DFT results

Calculations on Ca2IrZn3 (space group P6_3/mmc) with r2SCAN yield a K0 of 76 GPa. Calculations on CoTcO4Cl (space group P-1) with HSE06 yield a maximum absolute local magnetic moment on Co (atomic-sphere integration) of 2.59 μ_B. With r2SCAN, we obtain for Ba5P (space group P4/mmm) a barium 5d density of states at the Fermi energy per eV per barium atom of 0.47 and a phosphorus 3p density of states at the Fermi energy per eV per phosphorus atom of 0.042. With r2SCAN, we obtain for Ni2TiSn (space group P6_3/mmc) a D(EF) with spin-orbit interaction of 0.79 per eV per atom. Calculations on La2Pt3InSn4 (space group P-4m2) with r2SCAN yield a maximum ρλ over the transport axes of 37.5 ×10⁻¹⁶ Ω m². With r2SCAN, we obtain for a neutral Al vacancy defect (VAl) in α-titanium aluminum carbide 312 (Al-rich limit) an unrelaxed E_form of 3.01 eV and a ΔM_net of 0.0 μ_B. With r2SCAN, we obtain for LaBiSnO6 (space group P-31c) (at a temperature of 600 K) an a-axis lattice thermal conductivity of a single 100 nm grain of 2.8 W/(m·K), a phonon thermal conductivity in the b direction inside one 100 nm grain of 2.8 W/(m·K) and an intragranular κ_lat along the c axis (grain size 100 nm) of 2.2 W/(m·K). Calculations on Cs2HgBr (space group Cmcm) with HSE06 yield a theoretical bandgap energy of 0.0 eV. With r2SCAN, we obtain for AgSnSbS4 (space group Imma) an elastic constant C11 of 95.0 GPa, an elastic constant C12 of 38.8 GPa, an elastic constant C13 of 52.6 GPa, an elastic constant C22 of 89.2 GPa, an elastic constant C23 of 53.7 GPa and an elastic constant C33 of 77.0 GPa. With HSE06, we obtain for W2InGaO8 (space group Imm2) (under an applied pressure of 6 GPa) a theoretical bandgap energy of 0.0 eV. With r²SCAN+rVV10, we obtain for K2TlSeS (space group P2_1/m) a Vzz(Tl) of 38.6 ×10²¹ V/m², a Tl quadrupolar asymmetry parameter ηQ of 0.68, a Vzz(Se) of 33.0 ×10²¹ V/m², a Se quadrupolar asymmetry parameter ηQ of 0.28, a Vzz(S) of 10.8 ×10²¹ V/m² and a S quadrupolar asymmetry parameter ηQ of 0.02. Calculations on Zr vacancy in ZrGeO4 (space group I41/a) with r²SCAN with HSE06 band edges (remark: further charges may be stable) yield a ZPL position for electron capture by a center of charge 0 of 3.49 eV and a Franck-Condon shift dFC for capture of an electron by a center of charge 0 of 3.14 eV. Calculations on a 2D slab of InAlS2Se (space group Cmc2_1) (1L) with LDA yield a conduction band minimum below the vacuum level of 4.7 eV. Calculations on the (010) surface of C5H5CoN5O3 (space group P-1) (ending in N over H, from the bulk band edges) with r²SCAN+rVV10 yield a conduction band minimum below the vacuum level of 4.6 eV. Calculations on WMo2O7 (space group P2_12_12_1) with r²SCAN+rVV10 (remark: the magnetic order is undecided) yield a net spin moment of 0.0 μB/atom. With r2SCAN, we obtain for Y3Ge3Si2 (space group P-62m) an yttrium 4d density of states at the Fermi energy per eV per yttrium atom of 0.60, a germanium 4s density of states at the Fermi energy per eV per germanium atom of 0.073, a germanium 4p density of states at the Fermi energy per eV per germanium atom of 0.31 and a silicon 3p density of states at the Fermi energy per eV per silicon atom of 0.22. Calculations on Sc3CoGe3 (space group C2/m) with r2SCAN yield a g(EF) of 0.43 per eV per atom. Calculations on AgZn2AlTe4 (space group I-42m) with GW (G0W0 from r²SCAN) yield a theoretical minimum vertical gap between the valence and conduction bands of 2.33 eV, a spectral weight of the quasiparticle peak at the VBM of 0.78, a CBM quasiparticle weight Z of 0.80, a theoretical band gap in the presence of spin-orbit coupling of 2.12 eV and a theoretical lowest direct energy gap with spin–orbit effects of 2.12 eV. Calculations on ScHfWO6 (space group P4_2nm) with r²SCAN+U yield a Curie-Weiss temperature θCW of -6.3 K. With r²SCAN with HSE06 band edges, we obtain for a H interstitial (H_i) in rutile germanium dioxide (defect formation energy minimized over growth conditions) a defect formation enthalpy with the Fermi energy at midgap of 0.46 eV. With r2SCAN, we obtain for YMn6AlGe5 (space group P-6m2) a net spin moment of 0.0 μB/atom. With HSE06, we obtain for FrK2Sc(PO4)2 (space group P-3m1) a theoretical minimum vertical gap between the valence and conduction bands of 6.28 eV, a theoretical band gap in the presence of spin-orbit coupling of 6.13 eV and a theoretical lowest direct energy gap with spin–orbit effects of 6.25 eV. Calculations on Cu6Sn5(100) [C2/c] on a SrZrO3(110) [Pm-3m] substrate with r²SCAN+rVV10 with HSE06 band edges (remark: this method failed a lab check: a barrier's change between two metals on one substrate) yield an n-type Schottky barrier of 1.39 eV and a p-type Schottky barrier of 3.46 eV. With r2SCAN, we obtain for Ir5Pd (space group Cmmm) a mean Bader effective charge QB of Ir of -0.01 e and a mean Bader effective charge QB of Pd of 0.06 e. With r2SCAN, we obtain for PaCr2B6 (space group Immm) a colour parameter L* of 79, a CIE 1976 a* coordinate of 0.00, a CIE b* of 10 and a CIELAB chroma C* of 10. With r²SCAN+U+rVV10, we obtain for Rb3W2Cl9(10-10) (space group P6_3/mmc) (outermost layer half a plane of RbCl, subsurface 2 Cl, from the bulk band edges) an E_vac − E_VBM of 5.7 eV. Calculations on ScTlS2 (space group R-3m) with LDA (remark: doubtful: it includes the strain energy of another functional's geometry) yield an E_form of -1.5 eV atom⁻¹. With r2SCAN, we obtain for Y2AgZn3Al4 (space group P-4m2) a shear modulus of 45.8 GPa, a tensile modulus of 117 GPa, a Poisson's ratio σ of 0.28, a density of 5.26 g/cm3, a bulk modulus (K) of 86.3 GPa and an AU of 0.44. With r²SCAN+rVV10 with HSE06 band edges, we obtain for a Zn vacancy defect (VZn) in Mg2ZnTe3 (space group Cc) a ZPL position for electron capture by a center of charge -1 of 1.62 eV, a Franck-Condon shift dFC for capture of an electron by a center of charge -1 of 0.34 eV, a mean energy of the phonons coupled to electron capture by a center of charge -1 of 25 meV, a lower bound on the HR factor for electron capture at charge -1 of 13.6, a classical barrier for nonradiative electron capture in the -1 charge state of 1.23 eV and an emission peak energy for radiative electron capture in charge state -1 of 1.28 eV. With r2SCAN, we obtain for AgGeSiP3 (space group Cm) (remark: may be too low, without LO-TO splitting) a largest phonon frequency in the Brillouin zone of 518 cm^-1. With r²SCAN+rVV10, we obtain for CsHoCdTe3 (space group Cmcm) (remark: without LO-TO splitting) a highest optical phonon frequency at Γ of 170 cm^-1. With r2SCAN, we obtain for La4NiCu3 (space group Pm) a plasma energy ħω_p of 3.00 eV, a root-mean-square Fermi velocity of 2.94 ×10⁵ m/s, a product of electrical resistivity ρ and carrier mean free path λ of 17.8 ×10⁻¹⁶ Ω m², a lowest Drude plasma frequency of 2.85 eV, a maximum plasma frequency of 3.25 eV and a ρλ along the most favorable axis of 13.6 ×10⁻¹⁶ Ω m².